First-principles data

Calculations on monoclinic BiKO12P4 (No. 14) with r²SCAN yield a hydrostatic pressure coefficient of the energy gap of 72.3 meV/GPa, a calculated volume deformation potential of the band gap a_V of -3.89 eV, a calculated a_V (lowest direct gap) of -3.91 eV and a bulk modulus of 53.8 GPa.

With r²SCAN, we obtain for orthorhombic FeSTe (No. 31) a hydrostatic pressure coefficient of the energy gap of -1.9 meV/GPa, a calculated volume deformation potential of the band gap a_V of 0.22 eV, a calculated a_V (lowest direct gap) of -1.12 eV and a bulk modulus of 116 GPa.

With r2SCAN+U, we obtain for rhombohedral Cr2GeO6Zn (No. 146) a hydrostatic pressure coefficient of the energy gap of 14.2 meV/GPa, a calculated volume deformation potential of the band gap a_V of -3.09 eV, a calculated a_V (lowest direct gap) of -3.14 eV, a fractional change in magnetic moment per fractional change in volume of 0.16 and a bulk modulus of 217 GPa.

In the lab, Al3BC3 (phase not stated) shows a bulk modulus of 123 GPa (ceramic). With r²SCAN, we obtain for hexagonal Al3BC3 (No. 185) a hydrostatic pressure coefficient of the energy gap of 2.5 meV/GPa, a calculated volume deformation potential of the band gap a_V of -0.40 eV, a calculated a_V (lowest direct gap) of -0.53 eV and a bulk modulus of 159 GPa.

With r²SCAN, we obtain for monoclinic Al2H3O7P (No. 12) a hydrostatic pressure coefficient of the energy gap of 64.3 meV/GPa, a calculated volume deformation potential of the band gap a_V of -6.16 eV, a calculated a_V (lowest direct gap) of -5.98 eV and a bulk modulus of 95.7 GPa.

Calculations on monoclinic Ag2F6PdZn (No. 14) with r²SCAN yield a hydrostatic pressure coefficient of the energy gap of -28.9 meV/GPa, a calculated volume deformation potential of the band gap a_V of 1.80 eV and a bulk modulus of 62.3 GPa.

With r²SCAN, we obtain for trigonal MgO5Zn4 (No. 156) a hydrostatic pressure coefficient of the energy gap of 9.8 meV/GPa, a calculated volume deformation potential of the band gap a_V of -1.42 eV, a calculated a_V (lowest direct gap) of -1.42 eV and a bulk modulus of 145 GPa.

Calculations on rhombohedral GeMg4Sn (No. 166) with r²SCAN yield a hydrostatic pressure coefficient of the energy gap of -15.7 meV/GPa, a calculated volume deformation potential of the band gap a_V of 0.79 eV, a calculated a_V (lowest direct gap) of -4.11 eV and a bulk modulus of 50.4 GPa.

With r2SCAN+U, we obtain for monoclinic CaCoLaNbO6 (No. 7) a hydrostatic pressure coefficient of the energy gap of -19.6 meV/GPa, a calculated volume deformation potential of the band gap a_V of 3.10 eV, a calculated a_V (lowest direct gap) of 3.17 eV, a fractional change in magnetic moment per fractional change in volume of 0.01 and a bulk modulus of 158 GPa.

With r2SCAN+rVV10, we obtain for triclinic C26H31NO3 (No. 1) a hydrostatic pressure coefficient of the energy gap of -4.5 meV/GPa, a calculated volume deformation potential of the band gap a_V of 0.06 eV, a calculated a_V (lowest direct gap) of 0.04 eV and a bulk modulus of 12.8 GPa.

With r2SCAN+rVV10, we obtain for trigonal CaRe2O8 (calcium perrhenate) (No. 164) a hydrostatic pressure coefficient of the energy gap of -61.9 meV/GPa, a calculated volume deformation potential of the band gap a_V of 1.27 eV, a calculated a_V (lowest direct gap) of 1.92 eV and a bulk modulus of 20.5 GPa.

With r2SCAN+rVV10, we obtain for rhombohedral Ba6NP3 (No. 148) a hydrostatic pressure coefficient of the energy gap of 5.0 meV/GPa, a calculated volume deformation potential of the band gap a_V of -0.13 eV, a calculated a_V (lowest direct gap) of 0.02 eV and a bulk modulus of 25.0 GPa.

With r²SCAN, we obtain for orthorhombic Ag2AsF5O (No. 44) a hydrostatic pressure coefficient of the energy gap of -24.4 meV/GPa, a calculated volume deformation potential of the band gap a_V of 0.80 eV, a calculated a_V (lowest direct gap) of 0.67 eV and a bulk modulus of 32.7 GPa.

Calculations on monoclinic C6H8AgN3O2 (No. 4) with r2SCAN+rVV10 yield a hydrostatic pressure coefficient of the energy gap of -61.5 meV/GPa, a calculated volume deformation potential of the band gap a_V of 1.16 eV, a calculated a_V (lowest direct gap) of 1.44 eV and a bulk modulus of 18.8 GPa.

Calculations on tetragonal GaLa5Te8 (No. 82) with r2SCAN+rVV10 yield a hydrostatic pressure coefficient of the energy gap of -44.9 meV/GPa, a calculated volume deformation potential of the band gap a_V of 2.26 eV, a calculated a_V (lowest direct gap) of 1.33 eV and a bulk modulus of 50.3 GPa.

Calculations on orthorhombic O7Sm3Ta (No. 20) with r²SCAN (remark: 4f levels left out) yield a hydrostatic pressure coefficient of the energy gap of 1.5 meV/GPa, a calculated volume deformation potential of the band gap a_V of -0.21 eV, a calculated a_V (lowest direct gap) of -2.54 eV and a bulk modulus of 138 GPa.

With r²SCAN, we obtain for tetragonal KBH4 (potassium tetrahydridoborate) (No. 137) a hydrostatic pressure coefficient of the energy gap of -84.9 meV/GPa, a calculated volume deformation potential of the band gap a_V of 1.41 eV, a calculated a_V (lowest direct gap) of 0.97 eV and a bulk modulus of 16.6 GPa.

With r2SCAN+rVV10, we obtain for monoclinic C6H15NO4 (No. 5) a hydrostatic pressure coefficient of the energy gap of -19.4 meV/GPa, a calculated volume deformation potential of the band gap a_V of 0.30 eV, a calculated a_V (lowest direct gap) of 0.75 eV and a bulk modulus of 15.7 GPa.

With r²SCAN, we obtain for monoclinic Ga2P2Sr (No. 10) a hydrostatic pressure coefficient of the energy gap of -26.0 meV/GPa, a calculated volume deformation potential of the band gap a_V of 1.67 eV and a bulk modulus of 64.2 GPa.

Calculations on tetragonal La2O8Ti2Zn (No. 115) with r²SCAN yield a hydrostatic pressure coefficient of the energy gap of 22.4 meV/GPa, a calculated volume deformation potential of the band gap a_V of -3.29 eV, a calculated a_V (lowest direct gap) of -2.66 eV and a bulk modulus of 147 GPa.

Calculations on Cu(SO2)2(PF6)2 (Fdd2) with r²SCAN yield a hydrostatic pressure coefficient of the energy gap of -17.6 meV/GPa, a calculated volume deformation potential of the band gap a_V of 0.25 eV, a calculated a_V (lowest direct gap) of 0.30 eV, a fractional change in magnetic moment per fractional change in volume of 0.00 and a bulk modulus of 14.2 GPa.

With r²SCAN, we obtain for half-Heusler AsCdLi (No. 216) a hydrostatic pressure coefficient of the energy gap of 66.7 meV/GPa, a calculated volume deformation potential of the band gap a_V of -3.50 eV, a calculated a_V (lowest direct gap) of -3.50 eV and a bulk modulus of 52.5 GPa.

Calculations on BaSr2TeO6 (P21/c) with r²SCAN yield a hydrostatic pressure coefficient of the energy gap of 68.0 meV/GPa, a calculated volume deformation potential of the band gap a_V of -6.65 eV, a calculated a_V (lowest direct gap) of -7.69 eV and a bulk modulus of 97.8 GPa.

With r²SCAN, we obtain for Cu2Te2O5Br2 (P-4) a hydrostatic pressure coefficient of the energy gap of -13.4 meV/GPa, a calculated volume deformation potential of the band gap a_V of 0.38 eV, a calculated a_V (lowest direct gap) of 0.08 eV, a fractional change in magnetic moment per fractional change in volume of 0.11 and a bulk modulus of 28.3 GPa.